Q: What does r²SCAN+DMFT at 600 K with a fixed double counting give for Ti6Cr6SnGe5 (No. 189) (double counting: fixed, bands: r2scan, kelvin: 600)?
A: The magnetic ions' share of the states at the poorer edge of the gap by DMFT, taken as 0 if there is no gap or a wide band sets it is 0.00 %.

Q: What does r²SCAN+DMFT at 600 K give for MnV5N3 (No. 8) (double counting: following, bands: r2scan, kelvin: 600)?
A: The magnetic ions' share of the states at the poorer edge of the gap by DMFT, taken as 0 if there is no gap or a wide band sets it is 0.00 %.